Calculated properties

## As2O3 (P21)
r2SCAN and r2SCAN+rVV10 results
remark: signs depend on the cell's orientation
Pockels coefficient (r22): 0.97 pm/V
Pockels coefficient (r12): -0.54 pm/V
Pockels coefficient (r32): -0.53 pm/V
Pockels coefficient (r61): -0.27 pm/V
Pockels coefficient (r52): -0.21 pm/V
Pockels coefficient (r63): -0.04 pm/V

## ordered Mg$_{0.25}$Zn$_{0.75}$Se (I-42m)
DFT (r2SCAN) results
remark: signs depend on the cell's orientation
Pockels coefficient (r63): 2.02 pm/V
Pockels coefficient (r41): 1.97 pm/V

## ordered Mg$_{0.5}$Cd$_{0.5}$Te (P3m1)
r2SCAN and r2SCAN+rVV10 results
remark: signs depend on the cell's orientation
Pockels coefficient (r33): 3.02 pm/V
Pockels coefficient (r22): 2.10 pm/V
Pockels coefficient (r13): -1.83 pm/V
Pockels coefficient (r51): -1.68 pm/V

## CdInPSe (R3m)
r2SCAN and r2SCAN+rVV10 results
remark: signs depend on the cell's orientation
Pockels coefficient (r33): -3.99 pm/V
Pockels coefficient (r22): 2.46 pm/V
Pockels coefficient (r51): 1.90 pm/V
Pockels coefficient (r13): 1.76 pm/V

## ordered CuIn$_{0.5}$Al$_{0.5}$SeS (P1)
DFT (r2SCAN) results
remark: signs depend on the cell's orientation
Pockels coefficient (r62): -0.39 pm/V
Pockels coefficient (r32): 0.37 pm/V
Pockels coefficient (r12): 0.33 pm/V
Pockels coefficient (r61): 0.28 pm/V
Pockels coefficient (r21): -0.22 pm/V
Pockels coefficient (r33): -0.15 pm/V

## strontium arsenide SrAs (P-62m)
r2SCAN and r2SCAN+rVV10 results
remark: signs depend on the cell's orientation
Pockels coefficient (r11): 0.38 pm/V

## GaPO$_3$Se (P1)
DFT (r2SCAN) results
remark: signs depend on the cell's orientation
Pockels coefficient (r61): -0.88 pm/V
Pockels coefficient (r41): -0.64 pm/V
Pockels coefficient (r42): -0.49 pm/V
Pockels coefficient (r52): -0.49 pm/V
Pockels coefficient (r22): 0.44 pm/V
Pockels coefficient (r11): 0.40 pm/V

## lithium niobium oxide LiNbO$_2$ (R3m)
DFT (r2SCAN) results
remark: signs depend on the cell's orientation
Pockels coefficient (r22): 1.59 pm/V
Pockels coefficient (r33): -1.02 pm/V
Pockels coefficient (r51): 0.03 pm/V
Pockels coefficient (r13): 0.02 pm/V

## ordered Cd$_{0.5}$Zn$_{0.5}$Se (I-42d)
r2SCAN and r2SCAN+rVV10 results
remark: signs depend on the cell's orientation
Pockels coefficient (r63): -3.23 pm/V
Pockels coefficient (r41): -3.06 pm/V

## Ba3B2N4 (P212121)
DFT (r2SCAN) results
remark: signs depend on the cell's orientation
Pockels coefficient (r52): -0.83 pm/V
Pockels coefficient (r63): -0.35 pm/V
Pockels coefficient (r41): -0.17 pm/V

## zinc scandium oxide Zn$_2$Sc$_2$O$_5$ (R3m)
DFT (r2SCAN) results
remark: signs depend on the cell's orientation
Pockels coefficient (r22): 1.30 pm/V
Pockels coefficient (r33): 0.48 pm/V
Pockels coefficient (r51): -0.14 pm/V
Pockels coefficient (r13): -0.12 pm/V

## SiP$_2$Se$_6$ (R3)
r2SCAN and r2SCAN+rVV10 results
remark: signs depend on the cell's orientation
Pockels coefficient (r22): 2.86 pm/V
Pockels coefficient (r33): 1.20 pm/V
Pockels coefficient (r41): 0.44 pm/V
Pockels coefficient (r11): 0.15 pm/V
Pockels coefficient (r13): -0.08 pm/V
Pockels coefficient (r51): -0.04 pm/V